Computed values

Formula	Symmetry	Theory	Result
tetragonal MnCoSr₂O₅	P4/mmm, No. 123	PET-OMat-S (machine-learned potential)	unit cell volume (Z = 1) 117.4 Å³
tetragonal ordered Ta₀.₅Nb₁.₅Se	P4mm, No. 99	r2SCAN+D3(BJ)	unit-cell volume (6 atoms) 112.4 Å³
monoclinic Ni₈SiAs₂	C2/m, No. 12	r2SCAN	unit-cell volume 251.0 Å³; number of atoms in the cell 22; volume per atom 11.41 Å³
monoclinic Ti₂MnCu₂O₈	C2/m, No. 12	r2SCAN+U	unit cell volume 276.9 Å³; number of formula units Z 2